Computed values

| formula | symmetry | theory | remark | highest-frequency Γ mode without LO–TO splitting [cm⁻¹] |
|---|---|---|---|---|
| SnNa2O3 | C2/m | r²SCAN+rVV10 | without LO-TO splitting | 570 |